Calculated properties

Q: What does r2SCAN give for V2TaAg2Se6 [C2/m, #12]?
A: The field gradient Vzz (Ag) is -3.11 ×10²¹ V/m², the field gradient's asymmetry (Ag) is 0.80, the field gradient Vzz (Ta) is 9.83 ×10²¹ V/m², the field gradient's asymmetry (Ta) is 0.57, the quadrupole coupling size (Ta) is 754 MHz and the highest NQR line (Ta) is 156 MHz.

Task: estimate the r2SCAN result for Al2Cu9Ge [P4/mmm, #123].
Answer: field gradient Vzz (Al) 0.00 ×10²¹ V/m²